DFT results

compound	theory	result
4H-SiC, doped with 10^20.7 cm⁻³ Al, grown at 1900 °C with anion share 0.8	VASP (PBEsol)	log10 of the p-type carrier density in 1/cm³ 20.70; acceptor binding energy 0.160 eV; log₁₀(compensating charge density/cm⁻³) 17.93; supersaturation of the dopant 0.264 eV
WSe2, doped with 10^20.6 cm⁻³ Nb, grown at 1100 °C with anion share 0.66	VASP (PBEsol with hybrid band edges)	log10 of the p-type carrier density in 1/cm³ 20.60; decimal logarithm of the solubility in atoms per cubic centimetre 20.86; supersaturation of the dopant -0.171 eV